β-(AlₓGa₁₋ₓ)₂O₃ (x = 0.125)–β-(AlₓIn₁₋ₓ)₂O₃ (x = 0.75) heterointerface, coherently strained to (2̄01)-oriented β-Al₀.₂₅Ga₁.₇₅O₃ by a dielectric-dependent hybrid + spin-orbit coupling (remark: this method failed a lab check: barrier for holes) → VBM of β-Al₀.₂₅Ga₁.₇₅O₃ relative to β-Al₁.₅In₀.₅O₃ 0.011 eV
Li₂S(110)/AlInAs₂(112) [zincblende (110)] stack by r2SCAN+rVV10 with HSE06 band edges → VBM of Li₂S relative to AlInAs₂ -2.21 eV, CBM of Li₂S relative to AlInAs₂ 0.71 eV
hexagonal Zr₆MnGa₂ in P6̄2m, hexagonal by r2SCAN → EFG V_zz (Mn) 4.57 ×10²¹ V/m², quadrupole asymmetry parameter for manganese 0.14, Mn quadrupolar coupling constant C_Q (absolute value) 36.5 MHz, highest NQR transition frequency for Mn 10.9 MHz, EFG V_zz (Ga) 8.66 ×10²¹ V/m², quadrupole asymmetry parameter for gallium 0.01
tetragonal ZrTaRu₂ in P4/mmm, tetragonal by r2SCAN → ρλ product along the least favorable axis 9.69 ×10⁻¹⁶ Ω m², spin polarization P of the electric current 14 %
tetragonal Cu₄SnSb in P4mm, tetragonal by PBEsol → mass per unit volume 8.790 g/cm^3, mean nearest-neighbour distance 2.566 angstrom, lattice parameter a 3.896 angstrom, length of lattice vector c 6.157 angstrom, average Cu-site bond length (first coordination sphere) 2.662 angstrom
rhombohedral Ca₃YPt₈ in R3m, rhombohedral by r2SCAN → DOS(E_F) 0.87 per eV per atom
C in place of As at the interface of Ag(110) on GaAs(110), 2.2×10¹⁴ per cm² by r2SCAN (remark: the reference site may not be converged; a lone dopant may differ; an idealized interface; this method failed its lab check on Si and Ge) → energy of segregation to the interface from within GaAs -0.52 eV
Ti3S in Cmcm by r2SCAN → elastic constant C11 257 GPa, elastic constant C12 69.9 GPa, elastic constant C13 119 GPa, elastic constant C22 258 GPa, elastic constant C23 102 GPa, elastic constant C33 242 GPa
cubic HgIn₂O₄ in Fd3̄m, cubic by HSE06 → heat of formation -1.23 eV atom⁻¹
Ti4Mn3Pt in Pmmm by r2SCAN + spin-orbit coupling → MAE/V 0.41 MJ/m³, MAE 0.095 meV per magnetic atom, μ₀M_spin 0.09 T
tetragonal Ca₂C in P4/mmm, tetragonal by r2SCAN → mean net atomic charge of C from Bader analysis -1.11 e
tetragonal LuCo₄B₄ in P4₂/nmc, tetragonal by r2SCAN → mean net atomic charge of Lu from Bader analysis 1.77 e, mean net atomic charge of Co from Bader analysis -0.02 e, mean net atomic charge of B from Bader analysis -0.42 e
cubic Cs₃RbAuCl₃ in Pm3̄m, cubic, temperature: 600, bands: hse06, doping: 21 by r2SCAN's bands fitted to HSE06's (with spin-orbit coupling) → HSE06+SOC band gap of the bands used (negative for band overlap) 3.14 eV
tetragonal Ti₂MnPt in P4/mmm, tetragonal by r2SCAN → real part ε_1 of the complex permittivity for 633 nm light -3.8, imaginary dielectric function ε_2(633 nm) 14
BiSbSi2O7 in C2 by G0W0+BSE → binding energy of the first direct exciton 0.482 eV, reflectance R at λ = 589 nm 11.88 %, refractive index at a wavelength of 589 nm 2.052
BiInO4 in Cmmm by r2SCAN → number of 5p electrons per indium atom in filled states 0.7, mean energy of the filled indium 5p states measured from the Fermi level -2.97 eV, number of 2p electrons per oxygen atom in filled states 4.9, mean energy of the filled oxygen 2p states measured from the Fermi level -2.04 eV
rhombohedral Ti₂Pd₃In₂ in R3̄m, rhombohedral by r2SCAN → mean imaginary part of the interband dielectric function from 800 to 2500 nm 37
Gd3NSe3 in Pnma by r2SCAN → energy above hull (E_hull) 0.0 meV/atom, atomisation energy per atom 5.58 eV atom⁻¹, mass per unit volume 7.17 g/cm^3
triclinic MgMo₃S₄ in P1̄, triclinic by GW (G0W0@r2SCAN) → calculated electronic band gap 1.72 eV
orthorhombic Ca₂SnTe₃ in Immm, orthorhombic by PET-OMAD-S (machine-learned potential) → V/N 31.4 Å^3/atom
hexagonal BaY₂Zn₆ in P6/mmm, hexagonal by r2SCAN → imaginary dielectric function ε_2 (interband only) at 0.5 eV 82, imaginary dielectric function ε_2 (interband only) at 0.75 eV 52, imaginary dielectric function ε_2 (interband only) at 1 eV 39, imaginary dielectric function ε_2 (interband only) at 1.25 eV 24, imaginary dielectric function ε_2 (interband only) at 1.5 eV 16, imaginary dielectric function ε_2 (interband only) at 2 eV 9.4
cubic Ba₂IrNiO₆ in Fm3̄m, cubic by LDA+U → density of states within about 0.2 eV of the Fermi energy 0.583 states/eV per atom, near-E_F spin polarization 13.34 %, highest spin magnetic moment among all atomic sites 1.792 μB
cubic MgRuIrSi in F4̄3m, cubic by r2SCAN → lightness (L*) 67, a* coordinate in CIELAB color space -5, CIE b* -7, C* (CIELAB color) 9
tetragonal MgNbRh₂ in I4/mmm, tetragonal by r2SCAN → intraband plasma frequency 4.25 eV, √⟨v_F²⟩ 5.44 ×10⁵ m/s, ρλ 15.1 ×10⁻¹⁶ Ω m², ħω_p,min 2.11 eV, largest principal plasma frequency 6.74 eV, product of bulk resistivity and mean free path (ρ_0λ) along the optimal axis 6.12 ×10⁻¹⁶ Ω m²